NaSeO2F in Cc | DFT-r2SCAN | volume of the conventional unit cell: 297.4 Å³ | number of formula units Z: 4
AgIn2PSe2 in I-4m2 | vdW-DF-cx | volume of the conventional unit cell (Z = 2): 331.6 Å³ | volume per atom: 27.64 Å³
NaNbS2 in P-6m2 | HSEsol | volume of the conventional unit cell (4 atoms): 69.32 Å³
CaRhNiSi2 in I-4m2 | r²SCAN+rVV10 | volume of the conventional unit cell: 157.0 Å³ | number of formula units Z: 2 | volume per atom: 15.70 Å³
NbTe2Br2 in P-1 | rVV10 | volume of the conventional unit cell: 300.6 Å³ | number of formula units Z: 2
K3TeF in Pm-3m | PET-OMAD-S+D3(BJ) (machine-learned potential) | volume of the conventional unit cell (Z = 1): 133.0 Å³
Li7Fe4O12 in P1 | r²SCAN+U | volume of the conventional unit cell: 202.4 Å³ | number of formula units Z: 1
MgZn2S3 in P31m | DFT-r2SCAN | volume of the conventional unit cell (12 atoms): 247.3 Å³